{"formula": "Tl3Mn2F7", "sg": "I4/mmm, No. 139", "xc": "r²SCAN", "cell volume (Z = 2) [Å³]": 396.7, "volume per atom [Å³]": 16.53}
{"formula": "Pd2Si", "sg": "P63/mmc", "xc": "PET-MAD-S 1.6 (machine-learned potential)", "unit cell volume (Z = 2) [Å³]": 84.42}
{"formula": "AlB3N3P", "sg": "R3m, No. 160", "xc": "r²SCAN", "cell volume (hexagonal axes, 24 atoms) [Å³]": 205.1}
{"formula": "diopside (CaMgSi2O6)", "sg": "C2/c, No. 15", "xc": "GGA-PBEsol", "unit cell volume [Å³]": 440.0, "number of atoms in the cell": 40}
{"formula": "LiGaO2", "sg": "I-42d, No. 122", "xc": "r²SCAN", "unit cell volume [Å³]": 171.4, "number of atoms in the cell": 16, "volume per atom [Å³]": 10.71}
{"formula": "ordered GaP0.8Sb0.2", "sg": "I-4m2, No. 119", "xc": "BLYP", "volume of the conventional unit cell [Å³]": 482.4, "number of atoms in the cell": 20}
{"formula": "Ni7RhAs7Se8S", "sg": "P1, No. 1", "xc": "OFR2", "conventional cell volume (24 atoms) [Å³]": 393.1}
{"formula": "Na4BaAs2", "sg": "R-3m, No. 166", "xc": "PET-MAD-S 1.6 (machine-learned potential)", "unit cell volume (hexagonal axes) [Å³]": 567.2, "number of atoms in the cell": 21}
{"formula": "Sr3GeO4", "sg": "Amm2", "xc": "N12-SX", "cell volume V [Å³]": 263.6, "number of formula units Z": 2}
{"formula": "ordered CoGa0.5Al0.5", "sg": "P-6m2, No. 187", "xc": "r²SCAN", "cell volume V (4 atoms) [Å³]": 49.76}
{"formula": "MnUO4", "sg": "Cmmm, No. 65", "xc": "PBE+U", "conventional cell volume [Å³]": 163.7, "number of atoms in the cell": 12}
{"formula": "Tl5CuO2Te", "sg": "P4/mmm, No. 123", "xc": "OFR2", "unit-cell volume (9 atoms) [Å³]": 247.1}
{"formula": "KBaB5O9", "sg": "P21/c, No. 14", "xc": "rVV10", "volume of the conventional unit cell [Å³]": 796.2, "number of formula units Z": 4, "volume per atom [Å³]": 12.44}
{"formula": "CdZrO3", "sg": "Pna21, No. 33", "xc": "r²SCAN", "unit cell volume [Å³]": 252.8, "number of formula units Z": 4}
{"formula": "Sc2PdSb2", "sg": "R3m, No. 160", "xc": "r2SCAN+rVV10", "unit cell volume (hexagonal axes, 15 atoms) [Å³]": 346.6, "volume per atom [Å³]": 23.11}
{"formula": "Ti4Ru", "sg": "I4/m", "xc": "HSE", "volume of the unit cell (Z = 2) [Å³]": 159.7}